Computed values

compound  symmetry  theory  result
NiY2P  Amm2, orthorhombic  PBEsol  unit cell volume 156.7 Å³; number of atoms in the cell 8; volume per atom 19.58 Å³
Na2AgAuS2  P-6m2  LDA  unit cell volume (6 atoms) 115.6 Å³; volume per atom 19.26 Å³
Sc2La3AsS6  Cmc21, orthorhombic  r2SCAN+rVV10  unit cell volume 1185 Å³; number of atoms in the cell 48
C3H3BrN2O3  P21/m, monoclinic  r2SCAN+rVV10  unit cell volume 274.0 Å³; number of atoms in the cell 24; volume per atom 11.42 Å³
LuYO3  P3m1, trigonal  revTPSS  unit cell volume (Z = 1) 64.94 Å³
NiCdRb2Cl6  R-3m, rhombohedral  r2SCAN+U+rVV10  unit cell volume (hexagonal axes) 1543 Å³; number of formula units Z 6
AlGa4P2Sb3  R3m, rhombohedral  PW91  unit cell volume (hexagonal axes, 30 atoms) 798.9 Å³
CaMnBr5Cl  P1  r2SCAN+rVV10  unit cell volume 233.1 Å³; number of atoms in the cell 8; volume per atom 29.14 Å³
CH  P-3m1  rev-vdW-DF2  unit cell volume (Z = 2) 25.66 Å³; volume per atom 6.415 Å³
MnFeP  P63mc  r2SCAN  unit cell volume 72.00 Å³; number of formula units Z 2
HgPd2Rb2  R-3m, rhombohedral  r2SCAN+rVV10  unit cell volume (hexagonal axes) 581.2 Å³; number of atoms in the cell 15
CsPtF6  R-3m  PBEsol  unit cell volume (hexagonal axes) 443.1 Å³; number of atoms in the cell 24
In4NP3  Cm, monoclinic  PBEsol  unit cell volume (16 atoms) 361.1 Å³; volume per atom 22.57 Å³
Al3Ga2PtSc3  P-62m, hexagonal  SCAN  unit cell volume (9 atoms) 157.0 Å³; volume per atom 17.45 Å³
cubic perovskite BaGeO3  -  r2SCAN  unit cell volume (5 atoms) 60.10 Å³
Zr7Y2N10  P63/mmc, hexagonal  r2SCAN  unit cell volume (38 atoms) 484.5 Å³; volume per atom 12.75 Å³
ZnRb5GeBr3  P21/m, monoclinic  r2SCAN  unit cell volume (Z = 8) 3144 Å³
SnVTa  Imma, orthorhombic  HSE06  unit cell volume (12 atoms) 208.0 Å³
SrMn2Cl6  P-31m  r2SCAN+U+rVV10  unit cell volume (Z = 1) 229.5 Å³
InF3  Pm-3m, cubic  vdW-DF2  unit cell volume (4 atoms) 77.29 Å³
Fe3Rh3AsP2  Pm  PBE  unit cell volume (Z = 1) 117.5 Å³
VCl3·6H2O  P21/c  r2SCAN+rVV10  unit cell volume 459.8 Å³; number of atoms in the cell 44; volume per atom 10.45 Å³
VMgN2  R-3m, rhombohedral  r2SCAN  unit cell volume (hexagonal axes, 12 atoms) 110.5 Å³; volume per atom 9.210 Å³
GeSiC2  R3m, rhombohedral  PBEsol  unit cell volume (hexagonal axes) 134.5 Å³; number of atoms in the cell 12
SrAl2TiO6  I-42m  PBE  unit cell volume (20 atoms) 202.9 Å³
Ru3TiO8  C2/m, monoclinic  optB88-vdW  unit cell volume 256.8 Å³; number of atoms in the cell 24
V2TiSrO8  P-3m1, trigonal  PET-OMat-S (machine-learned potential)  unit cell volume 183.2 Å³; number of atoms in the cell 12
SrLaAgIn  F-43m  BEEF-vdW  unit cell volume (Z = 4) 503.1 Å³
Heusler Cu2MnSb  -  SevenNet-l3i5 (machine-learned potential)  unit cell volume 250.1 Å³; number of atoms in the cell 16
Al3GaO6  P-1, triclinic  r2SCAN  unit cell volume (20 atoms) 192.0 Å³
Ba2IrO4  I4/mmm  r2SCAN  unit cell volume 215.2 Å³; number of formula units Z 2; volume per atom 15.37 Å³
CuCr2PuO8  Cmmm  r2SCAN+U  unit cell volume (24 atoms) 260.4 Å³; volume per atom 10.85 Å³